Compound & Space group & Theory & Result \\
\hline
In$_{2}$TaBr$_{8}$ & No. 2 & r²SCAN+rVV10 & in-plane electron effective mass 0.26 m_0; electron effective mass for density of states calculations 1.2 m_0; CB effective density of states at 300 K 3.3e+19 cm⁻³; gap to the next-higher conduction band in the same spin channel 0.36 eV; effective hole mass 1.1 m_0; in-plane m$_{h}$* 0.74 m_0 \\
RhSbSe$_{4}$ & No. 12 & r²SCAN+rVV10 & in-plane electron effective mass 1.7 m_0; electron effective mass for density of states calculations 3.3 m_0; CB effective density of states at 300 K 1.5e+20 cm⁻³; energy of the next conduction band above the lowest one 1.06 eV; effective hole mass 0.47 m_0; in-plane m$_{h}$* 1.6 m_0 \\
C$_{14}$H$_{10}$N$_{2}$O$_{5}$Zn & No. 13 & r²SCAN+rVV10 & in-plane electron effective mass 7.0 m_0; electron effective mass for density of states calculations 3.2 m_0; CB effective density of states at 300 K 1.4e+20 cm⁻³; energy of the next conduction band above the lowest one 0.21 eV; effective hole mass 45 m_0; in-plane m$_{h}$* 47 m_0 \\
LiNpCl6 & C2/m & r²SCAN+rVV10 & in-plane electron effective mass 12 m_0; electron effective mass for density of states calculations 12 m_0; CB effective density of states at 300 K 1e+21 cm⁻³; gap to the next-higher conduction band in the same spin channel 0.00 eV; effective hole mass 8.0 m_0; in-plane m$_{h}$* 5.9 m_0 \\
NdI2Br & C2/m & r²SCAN+rVV10 & in-plane electron effective mass 1.1 m_0; electron effective mass for density of states calculations 2.2 m_0; CB effective density of states at 300 K 7.9e+19 cm⁻³; energy of the next conduction band above the lowest one 0.06 eV; effective hole mass 1.3 m_0; in-plane m$_{h}$* 1.6 m_0 \\
KB$_{5}$O$_{7}$(OH)$_{2}$·H$_{2}$O & No. 14 & r²SCAN+rVV10 & in-plane electron effective mass 0.58 m_0; electron effective mass for density of states calculations 0.57 m_0; CB effective density of states at 300 K 1.1e+19 cm⁻³; energy of the next conduction band above the lowest one 0.71 eV; effective hole mass 17 m_0; in-plane m$_{h}$* 14 m_0 \\
GaSbTe3 & P21/m & r²SCAN+rVV10 & in-plane electron effective mass 0.37 m_0; electron effective mass for density of states calculations 0.50 m_0; CB effective density of states at 300 K 8.9e+18 cm⁻³; energy of the next conduction band above the lowest one 0.68 eV; effective hole mass 0.54 m_0; in-plane m$_{h}$* 0.40 m_0 \\
AgBi$_{2}$F$_{12}$ & No. 2 & r²SCAN+rVV10 & in-plane electron effective mass 21 m_0; electron effective mass for density of states calculations 14 m_0; CB effective density of states at 300 K 1.4e+21 cm⁻³; gap to the next-higher conduction band in the same spin channel 0.79 eV; effective hole mass 13 m_0; in-plane m$_{h}$* 9.1 m_0 \\
NaBrF6 & C2/m & r²SCAN+rVV10 & in-plane electron effective mass 3.9 m_0; electron effective mass for density of states calculations 9.4 m_0; CB effective density of states at 300 K 7.2e+20 cm⁻³; energy of the next conduction band above the lowest one 0.20 eV; effective hole mass 6.1 m_0; in-plane m$_{h}$* 6.2 m_0 \\
NaBr·2H$_{2}$O & No. 14 & r²SCAN+rVV10 & in-plane electron effective mass 0.43 m_0; electron effective mass for density of states calculations 0.43 m_0; CB effective density of states at 300 K 7e+18 cm⁻³; energy of the next conduction band above the lowest one 1.59 eV; effective hole mass 17 m_0; in-plane m$_{h}$* 16 m_0 \\
Sb4Te3Se3 & Cm & r²SCAN+rVV10 & in-plane electron effective mass 0.23 m_0; electron effective mass for density of states calculations 0.30 m_0; CB effective density of states at 300 K 4.1e+18 cm⁻³; energy of the next conduction band above the lowest one 0.39 eV; effective hole mass 0.20 m_0; in-plane m$_{h}$* 0.21 m_0 \\
Ca2Al(OH)6I·2H2O & P1 & r²SCAN+rVV10 & in-plane electron effective mass 0.43 m_0; electron effective mass for density of states calculations 0.47 m_0; CB effective density of states at 300 K 8.2e+18 cm⁻³; energy of the next conduction band above the lowest one 2.20 eV; effective hole mass 8.8 m_0; in-plane m$_{h}$* 6.4 m_0 \\
In(SeO$_{3}$)Cl & No. 61 & r²SCAN+rVV10 & in-plane electron effective mass 1.1 m_0; electron effective mass for density of states calculations 1.9 m_0; CB effective density of states at 300 K 6.6e+19 cm⁻³; energy of the next conduction band above the lowest one 0.00 eV; effective hole mass 6.6 m_0; in-plane m$_{h}$* 4.5 m_0 \\
La$_{2}$I$_{5}$ & No. 11 & r²SCAN+rVV10 & in-plane electron effective mass 1.6 m_0; electron effective mass for density of states calculations 1.9 m_0; CB effective density of states at 300 K 6.7e+19 cm⁻³; gap to the next-higher conduction band in the same spin channel 0.01 eV; effective hole mass 8.9 m_0; in-plane m$_{h}$* 6.1 m_0 \\
CaCl$_{2}$F$_{2}$ & No. 12 & r²SCAN+rVV10 & in-plane electron effective mass 4.8 m_0; electron effective mass for density of states calculations 4.2 m_0; CB effective density of states at 300 K 2.1e+20 cm⁻³; energy of the next conduction band above the lowest one 3.47 eV; effective hole mass 2.9 m_0; in-plane m$_{h}$* 1.9 m_0 \\
PbH3SBr3 & Cm & r²SCAN+rVV10 & in-plane electron effective mass 0.58 m_0; electron effective mass for density of states calculations 1.2 m_0; CB effective density of states at 300 K 3.4e+19 cm⁻³; energy of the next conduction band above the lowest one 0.09 eV; effective hole mass 0.89 m_0; in-plane m$_{h}$* 0.77 m_0 \\
Mn$_{3}$FeCl$_{8}$ & No. 12 & r²SCAN+U+rVV10 & in-plane electron effective mass 3.2 m_0; electron effective mass for density of states calculations 8.1 m_0; CB effective density of states at 300 K 5.8e+20 cm⁻³; gap to the next-higher conduction band in the same spin channel 0.18 eV; effective hole mass 9.8 m_0; in-plane m$_{h}$* 6.6 m_0 \\